LaPt3B (space group P4mm) by r2SCAN+rVV10 => magnetic moment 0.00 μB/formula unit
Y3Zr3CuTe2 (space group P-62m) by r2SCAN => magnetic moment 0.74 μB/formula unit
ThScSi3Cl (space group Cmcm) by r2SCAN => magnetic moment 0.00 μB/formula unit
Mn4Rh3Pd2Cd3 (space group P4/mmm) by r2SCAN => magnetic moment 0.00 μB/formula unit
YBiCoO6 (space group P21/c) by r2SCAN+U+rVV10 => magnetic moment 0.00 μB/formula unit
CrFeZnAl (space group P4mm) by PBEsol (remark: another spin order may be lower) => magnetic moment 4.91 μB/formula unit
FeZn2InN (space group P4/mmm) by PBEsol+SOC (remark: not the ground state) => magnetic moment 0.57 μB/formula unit
Ir3Sn2Sb (space group Cmcm) by r2SCAN+rVV10 => magnetic moment 0.00 μB/formula unit
Zr8C7O2 (space group P-3m1) by r2SCAN => magnetic moment 0.00 μB/formula unit
NaPt3Tl2 (space group P63/mmc) by r2SCAN+rVV10 => magnetic moment 0.00 μB/formula unit
Nb10FeRe (space group I4/mmm) by TM (remark: another spin order may be lower) => magnetic moment 0.51 μB/formula unit
B4O5N3H7 (space group P21) by HSE06+D3 => magnetic moment 0.00 μB/formula unit
CdCuO2 (space group I-42d) by r2SCAN-L (remark: another spin order may be lower) => magnetic moment 1.00 μB/formula unit
AgIn16Ga15Sb32 (space group I-4m2) by r2SCAN+rVV10 => magnetic moment 0.00 μB/formula unit
SrI2 (space group P21/c) by vdW-DF3-opt2 => magnetic moment 0.00 μB/formula unit
In2Sn3S7 (space group P21/m) by r2SCAN => magnetic moment 0.00 μB/formula unit
TiTe2 (space group Pa-3) by r2SCAN (remark: another spin order may be lower) => magnetic moment 1.99 μB/formula unit
zinc-blende AlP (space group F-43m) by r2SCAN => magnetic moment 0.00 μB/formula unit
Mn4Pt3Ni (space group P4/mmm) by PBEsol (remark: other calculations of this phase find no net moment) => magnetic moment 17.24 μB/formula unit
NaBiS2 (space group R-3m) by HSE06+D3 => magnetic moment 0.00 μB/formula unit
MnPt9Sb2 (space group P4/mmm) by r2SCAN => magnetic moment 5.27 μB/formula unit
Li3NiO3 (space group Pnnm) by r2SCAN+U (remark: the magnetic order is undecided) => magnetic moment 1.00 μB/formula unit
LaRhTe (space group P3m1) by r2SCAN => magnetic moment 0.00 μB/formula unit
YNi3Al2 (space group P6/mmm) by PBE => magnetic moment 0.00 μB/formula unit
CuBSeS (space group Cc) by r2SCAN => magnetic moment 0.00 μB/formula unit
SrInGe4N7 (space group P63mc) by r2SCAN => magnetic moment 0.00 μB/formula unit
Sr2HfSiO6 (space group Fm-3m) by r2SCAN => magnetic moment 0.00 μB/formula unit
Mn9Be5Si13 (space group I4mm) by r2SCAN (remark: the magnetic order is undecided) => magnetic moment 0.77 μB/formula unit
Be3BrF5 (space group P1) by r2SCAN => magnetic moment 0.00 μB/formula unit
FeCoSi (space group P63/mmc) by PBEsol+SOC => magnetic moment 2.15 μB/formula unit
Bi2MgO6 (space group I4/m) by r2SCAN => magnetic moment 0.00 μB/formula unit
MnFeB8 (space group P2/m) by WC => magnetic moment 0.46 μB/formula unit